Simulation summary

Crystal, Symmetry, Theory, Remark, Result
Cu3Cr, "Pm-3m, #221", WC, not the ground state, volume of the conventional unit cell 49.37 Å³; number of atoms in the cell 4
Pb2SbTaO6, Amm2, AM05, -, volume of the conventional unit cell 322.8 Å³; number of atoms in the cell 20; volume per atom 16.14 Å³